DFT results

Crystal  Symmetry  Case  Functional  Remark  Result
monoclinic ZrO<sub>2</sub>  P2<sub>1</sub>/c  F–H complex (F<sub>O</sub>–H<sub>i</sub>)  r2SCAN meta-GGA  -  metastable E(2+/+) - E<sub>VBM</sub> 4.07 eV; metastable E(+/0) - E<sub>VBM</sub> 1.91 eV
hexagonal La2O3  P-3m1  Sr on La's site next to Sr on La's site  r2SCAN meta-GGA  -  metastable E(-/2-) - E<sub>VBM</sub> 0.11 eV
beta-Ga<sub>2</sub>O<sub>3</sub>  C2/m  S–vacancy complex (S<sub>O</sub>–v<sub>Ga</sub>)  r2SCAN meta-GGA  S_O–v_Ga(+5) may not be converged; S_O–v_Ga can rearrange into a lower defect  metastable E(5+/4+) - E<sub>VBM</sub> 0.77 eV
m-HfO<sub>2</sub>  -  Nb–Sn complex (Nb<sub>Hf</sub>–Sn<sub>Hf</sub>)  r2SCAN meta-GGA  -  metastable E(0/-) - E<sub>VBM</sub> 3.80 eV; metastable E(-/2-) - E<sub>VBM</sub> 3.73 eV